At the r²SCAN level, Co6Ge2B (Amm2) shows a size of the B NMR quadrupolar coupling CQ of 0.239 MHz and a highest B NQR frequency of 0.128 MHz.
According to r²SCAN, YCuAsO (P4/nmm, tetragonal) has a size of the O NMR quadrupolar coupling CQ of 0.808 MHz and a highest O NQR frequency of 0.242 MHz.
According to r²SCAN+rVV10, Ba2Ag4Bi3Sb (P-4m2, tetragonal) has a size of the Sb NMR quadrupolar coupling CQ of 365 MHz and a highest Sb NQR frequency of 110 MHz.
At the r²SCAN level, TaVPt6 (P4/mmm, tetragonal) shows a size of the V NMR quadrupolar coupling CQ of 2.19 MHz and a highest V NQR frequency of 0.469 MHz.